{"formula": "hafnium rhodium silicide Hf3Rh4Si4", "sg": "Immm", "xc": "r2SCAN", "interband ε2 (3 eV)": 15, "interband ε2 (5 eV)": 8.9}
{"formula": "Cu2MgSiSe3S", "sg": "Cm", "case": "n-type conduction", "xc": "HSE06+SOC", "Seebeck coefficient at 600 K (doping 1e+18 per cm³) [μV/K]": -379, "Seebeck coefficient at 600 K (doping 1e+19 per cm³) [μV/K]": -192, "Seebeck coefficient at 600 K (doping 1e+20 per cm³) [μV/K]": -70}